Simulation summary

According to r2SCAN, orthorhombic SrAuCd (No. 62) has an elastic stiffness constant C11 of 72.7 GPa, an elastic stiffness constant C12 of 40.5 GPa, an elastic stiffness constant C13 of 32.6 GPa, an elastic stiffness constant C22 of 70.4 GPa, an elastic stiffness constant C23 of 49.2 GPa and an elastic stiffness constant C33 of 75.5 GPa.
At the r2SCAN level, CsLi2As (R-3m) shows a calculated Eg (direct) of 0.857 eV.
At the r²SCAN+rVV10 level, Sr6IrZn (C2/m) shows an elastic stiffness constant C46 of 0.2 GPa.
According to PBEsol, trigonal VW2 (No. 164) has a minimum optical phonon frequency ω_min at the Γ point (imaginary modes negative) of 166.0 cm-1, an e-ph resistivity at 300 K (I ∥ ab) of 4.516 uOhm cm, a c-axis electron-phonon resistivity at 300 K of 3.941 uOhm cm, an electron-phonon interaction constant lambda of 0.185 and an electronic mean free path at T = 300 K of 20.59 nm.